{"formula": "KLi2P", "sg": "Fm-3m", "xc": "PET-OMat-S+D3(BJ) (machine-learned potential)", "conventional cell volume (Z = 4) [Å³]": 273.1, "volume per atom [Å³]": 17.07}
{"formula": "Re3ZrS4Te4", "sg": "R3m", "xc": "DFT-PBEsol", "unit cell volume (hexagonal axes, 36 atoms) [Å³]": 805.5, "volume per atom [Å³]": 22.38}
{"formula": "LiICl2", "sg": "P63/mmc", "xc": "DFT (LDA)", "volume of the conventional unit cell (Z = 2) [Å³]": 199.8, "volume per atom [Å³]": 24.98}
{"formula": "MgZn5Te6", "sg": "P3m1", "xc": "PET-OMat-S (machine-learned potential)", "volume of the unit cell (12 atoms) [Å³]": 364.5}
{"formula": "K2LaLuS4", "sg": "C2/m", "xc": "MACE-MPA-0 (machine-learned potential)", "cell volume V (16 atoms) [Å³]": 435.6}
{"formula": "ScTaCN", "sg": "P4/nmm", "xc": "DFT-r2SCAN", "unit cell volume [Å³]": 89.36, "number of formula units Z": 2}
{"formula": "γ-TiAl", "sg": "P4/mmm", "xc": "DFT-PBEsol", "unit cell volume [Å³]": 31.53, "number of atoms in the cell": 2, "volume per atom [Å³]": 15.76}
{"formula": "HfSnS4", "sg": "C2/m", "xc": "r²SCAN+D3(BJ)", "volume of the unit cell [Å³]": 275.8, "number of formula units Z": 2}